First-principles data

ScZn2SbS5O (P1)
functional: r2SCAN
remark: doubtful
mean clamped-ion dielectric constant: 8.790
directionally averaged long-wavelength refractive index: 2.965

AtH$_2$Na$_3$ (No. 139)
functional: PBEsol
mean clamped-ion dielectric constant: 3.853
directionally averaged long-wavelength refractive index: 1.963
signed birefringence (n$_ε$ − n$_ω$): 0.019

SrClBr (P21/m)
functional: r2SCAN
mean clamped-ion dielectric constant: 2.806
directionally averaged long-wavelength refractive index: 1.675

HgNa$_2$S$_4$Sn (No. 82)
functional: PBEsol
mean clamped-ion dielectric constant: 5.110
directionally averaged long-wavelength refractive index: 2.260

AgInGeTe4 (I-4)
functional: PBEsol
remark: doubtful
mean clamped-ion dielectric constant: 12.80
directionally averaged long-wavelength refractive index: 3.578

Ag$_2$ClI$_5$Na$_4$ (No. 12)
functional: PBEsol
mean clamped-ion dielectric constant: 4.306
directionally averaged long-wavelength refractive index: 2.075

Cl$_6$CsLiTe (No. 149)
functional: PBEsol
mean clamped-ion dielectric constant: 3.087
directionally averaged long-wavelength refractive index: 1.757
signed birefringence (n$_ε$ − n$_ω$): -0.129

CaMgC3 (Pmn21)
functional: r2SCAN+D3(BJ)-ATM
mean clamped-ion dielectric constant: 5.848
directionally averaged long-wavelength refractive index: 2.418

P$_2$SSe$_2$ (No. 12)
functional: r2SCAN+D3(BJ)
remark: doubtful
mean clamped-ion dielectric constant: 14.46
directionally averaged long-wavelength refractive index: 3.802

BaGaSb (P3m1)
functional: PBEsol
remark: doubtful
mean clamped-ion dielectric constant: 25.77
directionally averaged long-wavelength refractive index: 5.077

CsRb2LiF4 (Imm2)
functional: SG4
mean clamped-ion dielectric constant: 2.205
directionally averaged long-wavelength refractive index: 1.485

Ir2As2TeSe (P21)
functional: PBEsol
mean clamped-ion dielectric constant: 18.53
directionally averaged long-wavelength refractive index: 4.304

Ca$_2$InO$_6$Sb (No. 12)
functional: r2SCAN+D3(BJ)-ATM
mean clamped-ion dielectric constant: 3.868
directionally averaged long-wavelength refractive index: 1.967

MgZnCd2Te3Se (Cm)
functional: PBEsol
remark: doubtful
mean clamped-ion dielectric constant: 7.888
directionally averaged long-wavelength refractive index: 2.809

As$_2$O$_8$ScY (No. 119)
functional: PBEsol
mean clamped-ion dielectric constant: 3.919
directionally averaged long-wavelength refractive index: 1.980
signed birefringence (n$_ε$ − n$_ω$): 0.160

Ba$_2$O$_6$TeZn (No. 225)
functional: r2SCAN
mean clamped-ion dielectric constant: 4.284
directionally averaged long-wavelength refractive index: 2.070
signed birefringence (n$_ε$ − n$_ω$): 0.000

Cl$_4$K$_2$RbTl (No. 10)
functional: AK13
mean clamped-ion dielectric constant: 2.288
directionally averaged long-wavelength refractive index: 1.512

BaClO$_2$Sb (No. 63)
functional: PBEsol
mean clamped-ion dielectric constant: 4.193
directionally averaged long-wavelength refractive index: 2.048

Cu$_3$InO$_6$Y$_2$ (No. 12)
functional: r2SCAN+D3(BJ)-ATM
mean clamped-ion dielectric constant: 4.774
directionally averaged long-wavelength refractive index: 2.185

Al$_2$As$_2$GaSb (No. 8)
functional: PBEsol
remark: doubtful
mean clamped-ion dielectric constant: 12.03
mean phonon thermal conductivity κ$_{ph}$ at a temperature of 300 K: 25.59 W/mK
average lattice thermal conductivity of the isotopically pure crystal at room temperature: 25.97 W/mK
directionally averaged long-wavelength refractive index: 3.468

Al3GaO4 (C2)
functional: PBEsol
mean clamped-ion dielectric constant: 4.560
directionally averaged long-wavelength refractive index: 2.135

Ag$_2$Br$_3$Cl$_3$Na$_4$ (No. 38)
functional: r2SCAN
mean clamped-ion dielectric constant: 3.245
directionally averaged long-wavelength refractive index: 1.801

TaRuAs (F-43m)
functional: PBEsol
remark: doubtful
mean clamped-ion dielectric constant: 20.01
directionally averaged long-wavelength refractive index: 4.473

BaFKS (No. 129)
functional: HLE16
mean clamped-ion dielectric constant: 3.009
directionally averaged long-wavelength refractive index: 1.734
signed birefringence (n$_ε$ − n$_ω$): -0.064